DFT results

## Ba2BiSb2 [Immm]
r2SCAN+rVV10 results
net moment: 0.00 μB per atom

## Pb$_{2}$Mn$_{2}$CrO$_{9}$ [P-1]
r2SCAN+U results
field gradient Vzz (Cr): -1.60 ×10²¹ V/m²
field gradient's asymmetry (Cr): 0.75
quadrupole coupling size (Cr): 5.79 MHz
highest NQR line (Cr): 3.16 MHz

## Ca3Pt7Ga2 [R-3m]
r2SCAN results
absorption of a small sphere in water (400 to 700 nm): 18 μm²/μm³
absorption of a small sphere in water (700 to 1350 nm): 4.3 μm²/μm³

## BaRh$_{2}$In$_{2}$ [Fddd]
r2SCAN results
field gradient Vzz (In): 20.9 ×10²¹ V/m²
field gradient's asymmetry (In): 0.66
quadrupole coupling size (In): 391 MHz
highest NQR line (In): 62.8 MHz

## Sc$_{4}$GeSbSe$_{2}$ [P2/m]
r2SCAN results
interband ε2 (3 eV): 9.5
interband ε2 (5 eV): 7.8

## Ca$_{2}$Hf$_{3}$O$_{8}$(1 0 0) surface [C2/m], film thickness 5.2 Å
r2SCAN results
remark: doubtful: two programs disagree under PBEsol
calculated smallest direct gap: 4.068 eV

## ZrAgZn [C2/m]
r2SCAN results
nearest neighbours (Zn–Zn): 2.49 Å
nearest neighbours (Ag–Zn): 2.64 Å
nearest neighbours (Zr–Zn): 2.84 Å

## VTe$_{4}$(1 0 0) surface [P4/mcc], terminated by Te over Te and V
r2SCAN+rVV10 results
outer atoms move out from slab middle (Te): -0.21 Å